Calculated properties

Crystal & Space group & Theory & Remark & Highest Γ-point phonon frequency [cm-1] \\
\hline
AgInC4N4 & P-43m & r²SCAN+D3(BJ)-ATM & without LO-TO splitting & 2280 \\